DFT results

According to PBEsol+DMFT, the lanthanum rhodium germanide La2Rh3Ge in R-3m (under biaxial strain of -1.5% in the (0001) plane) has a maximum dynamically screened moment of a d shell in the paramagnetic state of 0.027 μ_B, a max. instantaneous d moment of 1.205 μ_B and a QP mass enhancement of 1.060. At the DFT-r2SCAN level, the (110) surface of MoO3 in Pna21 (ending in 2 O over Mo2O3) shows a surface energy per unit area of 0.29 J/m^2. According to r2SCAN+U, MnFe2F6 in P42/mnm has a mean force-constant self-term for Mn of 164 N/m, a mean force-constant self-term for Fe of 187 N/m and a mean force-constant self-term for F of 100 N/m. At the DFT-r2SCAN level, body-centered cubic V shows a formation energy of 0.00 eV per atom. According to r2SCAN+rVV10, the strontium iron carbide SrFeC in P4/nmm has a calculated VBM–CBM gap of 0.00 eV. According to DFT-r2SCAN, fluorite-type YbH2 has a calculated energy gap including spin-orbit interaction of 0.00 eV. At the r2SCAN+rVV10 with HSE06 band edges level, Ba (110) on top of Hf-terminated SrHfO3 (010) shows an electron injection barrier of 0.72 eV. According to r2SCAN+rVV10, C15H12S4 in P21212 has an average Bader volume per C atom of 10.9 Å^3, an average Bader volume per H atom of 6.0 Å^3 and an average Bader volume per S atom of 26.1 Å^3. At the DFT-r2SCAN level, SrAlSiH in P3m1 (remark: without LO-TO splitting) shows a top zone-centre optical mode of 1286 1/cm. According to DFT-r2SCAN, Hg4STe3 in P-4m2 has a length of lattice vector a of 4.556 angstrom and a lattice constant c of 12.74 angstrom. At the r2SCAN+rVV10 level, amorphous (Al0.5Bi0.5)2O3 (remark: a learned potential made the glass) shows a high-frequency dielectric constant of 4.05 and an ε_static of 18.0. According to DFT-r2SCAN, Ba(BrO3)2 in Fdd2 has a c_V(298 K) of 0.445 kJ/(kg K). At the DFT-r2SCAN level, a neutral vacancy on the scandium sublattice in Heusler ScPd2Pb (supercell of 32 atoms) shows a DOS within ~0.4 eV of E_F of 0.490 states/eV per atom. At the r2SCAN+rVV10 level, the rubidium silver zirconium bromide RbAgZrBr6 in P-31c shows a normalized first moment of the occupied Br 4p projected density of states about the VBM of -2.19 eV. According to r2SCAN+rVV10, KGdGeS4 in P2_1 has a ratio of bulk modulus to shear modulus of 1.68, a longitudinal speed of sound of 3.71 km s⁻¹, a transverse elastic wave velocity v_t of 2.14 km s⁻¹, a mean acoustic wave velocity of 2.37 km s⁻¹, a Debye temperature θ_D of 241 K and a minimum phonon thermal conductivity of 0.52 W/(m·K). At the DFT-HSE06 level, Sr3Mn2IrO9 in P-3m1 shows a calculated energy gap for one spin direction of 4.54 eV. According to DFT-HSE06, tungsten incorporated on the tantalum sublattice in barium tantalum oxide BaTa2O6 in P-31m has an ε(+/0) − E_v of 3.69 eV, an E_c − ε(+/0) of 2.24 eV, an ε(0/-) − E_v of 4.52 eV, an E_c − ε(0/-) of 1.42 eV, an ε(-/2-) − E_v of 5.21 eV and an E_c − ε(-/2-) of 0.72 eV. According to r2SCAN+U+rVV10, AgVNO5 in C2 has a calculated density of 4.34 g/cm^3 and an energy relative to the most stable decomposition products of 29 meV/atom. According to r2SCAN+rVV10, Ga2SiTe in I-42d has a distance to the convex hull of 28 meV/atom, a crystal binding energy relative to isolated atoms of 3.53 eV per atom, a calculated density of 4.81 g/cm^3 and a formation energy with SOC of -0.176 eV per atom. According to r2SCAN+rVV10, PdCr(NH3)4O4 in I41/amd has a minimum N–H interatomic distance of 1.03 angstrom, a minimum Cr–O interatomic distance of 1.64 angstrom and a minimum Pd–N interatomic distance of 2.04 angstrom. At the r2SCAN+rVV10 level, amorphous Te-Ge-Sn-Si (13 at.% Ge, 13 at.% Sn and 11 at.% Si, balance Te) (remark: a learned potential made the glass) shows a harmonic heat capacity at 500 K of 0.227 kJ/(kg K) and a harmonic heat capacity at 600 K of 0.228 kJ/(kg K). At the r2SCAN+SOC level, Cu2GeS3 in Imm2 (remark: The undoped crystal's own electrons and holes change the coefficient by 10 μV/K or more up to 10²⁰ per cm³ at 300 K, up to 10²⁰ at 600 K and up to 10²¹ at 900 K, and the second set's often at heavier doping and lower temperature too. Those values, of which some even have their sign reversed, hang on the overlap, and on giving electrons and holes the same relaxation time. r2SCAN can close a real gap. HSE06 gives these bands a gap of 0.65 eV) shows a relaxation-time-normalized electrical conductivity of the undoped crystal at 300 K of 3.5 ×10¹⁸ per Ω m s, a relaxation-time-normalized electrical conductivity of the undoped crystal at 600 K of 8.0 ×10¹⁸ per Ω m s and a relaxation-time-normalized electrical conductivity of the undoped crystal at 900 K of 13 ×10¹⁸ per Ω m s. According to r2SCAN+rVV10 shifted to the HSE06 gap, C20H28MgNa2O26 in C2/m has a lowest photon energy with direct absorption coefficient α_dir ≥ 1 μm⁻¹ of 3.90 eV, a calculated E_onset − E_g of 0.33 eV, a lowest photon energy with direct absorption coefficient α_dir ≥ 10 μm⁻¹ of 4.04 eV, an α_direct at λ = 589 nm of 0.00 per μm and an ideal PCE at 0.5 μm absorber thickness (direct transitions only) of 0.1 %. At the DFT-r2SCAN level, SrHfS3 in C2/m shows an energy offset between the first and second valence bands of 0.28 eV. At the DFT-r2SCAN level, Sc2RhGa2 in P4/mbm shows a zz component of the Ga electric-field-gradient tensor in its principal axis system of -2.11 ×10²¹ V/m², an electric field gradient asymmetry η at the gallium nucleus of 0.20, an unsigned quadrupole coupling constant (QCC) of Ga of 8.71 MHz and a highest ν_NQR(Ga) of 4.38 MHz. According to r2SCAN+rVV10, the strontium ytterbium iodide Sr2YbI6 in P-31m has a zz component of the I electric-field-gradient tensor in its principal axis system of 15.6 ×10²¹ V/m², an electric field gradient asymmetry η at the iodine nucleus of 0.98, an unsigned quadrupole coupling constant (QCC) of I of 260 MHz and a highest ν_NQR(I) of 68.9 MHz. According to DFT-r2SCAN, the platinum indium boride Pt6In2B in Fm-3m has an interband imaginary permittivity ε″ at 0.5 eV of 13, an interband imaginary permittivity ε″ at 0.75 eV of 6.1, an interband imaginary permittivity ε″ at 1 eV of 17, an interband imaginary permittivity ε″ at 1.25 eV of 44, an interband imaginary permittivity ε″ at 1.5 eV of 43 and an interband imaginary permittivity ε″ at 2 eV of 27. According to DFT-r2SCAN, the scandium nickel carbide ScNiC2 in Amm2 has a C44 of 145 GPa, a C55 of 82.1 GPa and a C66 of 73.4 GPa. According to r2SCAN+SOC, CrS2 in Fd-3m has a μ_orb of Cr (spins ∥ a) of -0.027 μ_B. According to r2SCAN shifted to the HSE06 gap, K2Dy4Cu4S9 in C2/m has a refractive index extrapolated to infinite wavelength of 2.47, a high-frequency dielectric constant ε_∞ of 6.11, a refractive index at 589 nm of 2.68, a birefringence in the long-wavelength limit of 0.108, a birefringence at 589 nm of 0.173 and a lowest photon energy with direct absorption coefficient α_dir ≥ 1 μm⁻¹ of 2.89 eV. At the r2SCAN and r2SCAN+rVV10 level, BaCu2Te2 in Pnma shows a high-frequency dielectric constant ε_∞ of 10.5, a lattice contribution to the static dielectric constant of 5.71, a n of 3.23, an optical anisotropy Δn of 0.210, a sub-bandgap reflectance of 0.278 and an α_e of 23.0 Å³ per formula unit. According to r2SCAN+rVV10, ZnIn2Te3S in P1 (T = 600 K) has a median mean free path of heat-carrying phonons of 37 nm, a median v_g of heat-carrying phonons of 1.7 km s⁻¹ and a median lifetime of the phonons responsible for heat conduction of 19 ps.